Simulation summary

r²SCAN predicts that AlPd3Ca2 in R-3m has a Vzz(Ca) of 0.55 ×10²¹ V/m², an electric field gradient asymmetry η at the calcium nucleus of 0.00, an absolute value of eQV_zz/h at the calcium nucleus of 0.546 MHz, a highest nuclear quadrupole resonance frequency of calcium of 0.117 MHz, a Vzz(Pd) of -11.3 ×10²¹ V/m² and an electric field gradient asymmetry η at the palladium nucleus of 0.76.
r²SCAN predicts that CaY2Pd3 in P4/mmm has a Ca 3d projected DOS at the Fermi level (states/eV per Ca atom) of 0.44, an Y 4d projected DOS at the Fermi level (states/eV per Y atom) of 0.70 and a Pd 4d projected DOS at the Fermi level (states/eV per Pd atom) of 0.14.